Simulation summary

Mg₇CaSeSTe₆ [Pm, no. 6]; GGA-PBEsol; shear sound speed (polycrystalline): 1.664 km s⁻¹; θD from the mean sound velocity: 176.5 K
Ti₆CSb₂ [I4/mmm, no. 139]; r²SCAN; atomic volume: 16 Å3/atom
KSn₄P₃O₁₂ [R3c, no. 161]; r²SCAN; powder d_eff: 1.22 pm/V; largest second-harmonic generation d coefficient for all-parallel polarisations: 1.44 pm/V; Miller coefficient: 0.103 pm/V
FrMnBr3 [P63/mmc]; r²SCAN+U+rVV10; splitting between the top valence band and the next same-spin band: 0.00 eV
ordered In₀.₇₅Al₀.₂₅P₀.₅Sb₀.₅ [Fmm2, no. 42], neutral Sb vacancy (V_Sb), periodic cell with 32 atoms; r²SCAN+rVV10; calculated gap between the highest occupied and lowest unoccupied levels: 0.043 eV
Ta2CuGeSi2As [P4/nmm]; r²SCAN; magnetic moment: 0.0 μB/atom
Mg2CdSe3 [Cc], neutral Se vacancy, Se-rich; r²SCAN+rVV10; E_f: 3.4 eV
RbI₂Br [Cm, no. 8]; r²SCAN+rVV10; nearest-neighbour bond length d(I–Br): 2.80 Å; distance between nearest iodine atoms: 2.85 Å; nearest-neighbour bond length d(Rb–Br): 3.44 Å